DFT results

crystal; space group; case; method; result
Ge3Si; P-4m2; interstitial C; r²SCAN, against HSE06's band edges; "donor level below the CBM 0.84 eV; energy of the defect's acceptor level (E_VBM = 0) 0.66 eV; deepest defect level measured from the nearest band edge 0.25 eV"
YCu3Rh4O12; #204; -; r²SCAN+U; "interband contribution to ε_2 at 3 eV 8.2; interband contribution to ε_2 at 5 eV 5.6"
Sr2Ag4In3Al; #115; -; r2SCAN; "wavelength of the reflectance dip 400 nm; R at the reflectance dip 40 %"
TiNbGa2As2; P4mm; on the lattice of TiNbSi2As2; HSE06; calculated energy band gap 0.00 eV
Sc4RhGa12; #229; -; r2SCAN; "interband contribution to ε_2 at 3 eV 18; interband contribution to ε_2 at 5 eV 11"
CaIn2TiO6; P42/mnm; -; r2SCAN; net magnetization 0.00 μ_B/atom
scheelite-type YVO4; I41/a; at 300 K; r2SCAN; "50% thermal conductivity accumulation frequency 87 1/cm; 90% thermal conductivity accumulation frequency 235 1/cm"
CaSc3Zn4; #123; -; r2SCAN; "free-carrier plasma energy without interband screening 4.06 eV; minimum unscreened ħω_p over polarizations 3.32 eV; lowest plasmon excitation energy 13.01 eV; solar absorptivity of the opaque material 46 %; visible light transmittance of a 10 nm film 31 %; hyperbolic bandwidth 0.00 eV"
ThNp3O8; #221; -; r2SCAN; calculated energy band gap 0.75 eV
C16H12Cl2CoN8; #2; -; r²SCAN+rVV10; "minimum C–H interatomic distance 1.08 Å; minimum C–N interatomic distance 1.17 Å; shortest C–C distance 1.38 Å; minimum C–Cl interatomic distance 1.79 Å; minimum Co–N interatomic distance 2.07 Å"
In2Ga2PAs3; #160; -; LDA; ΔH_f -0.24 eV per atom
YZrNbN3; #11; -; r2SCAN; "interband contribution to ε_2 at 0.5 eV 39; interband contribution to ε_2 at 0.75 eV 19; interband contribution to ε_2 at 1 eV 13; interband contribution to ε_2 at 1.25 eV 11; interband contribution to ε_2 at 1.5 eV 10; interband contribution to ε_2 at 2 eV 7.8"